Ti5MoAl2 [Amm2] | r2SCAN meta-GGA | net magnetic moment μ 0.00 μB/atom
TiRhCoGe [R3m], +1.6% biaxial strain in the (0001) plane | HSE06 hybrid DFT | net magnetic moment μ 0.00 μB/atom